First-principles data

With r²SCAN, we obtain for Na6PdCl8 in Fm-3m, #225 a closest Pd–Cl contact distance of 2.56 Å and a closest Na–Cl contact distance of 2.79 Å.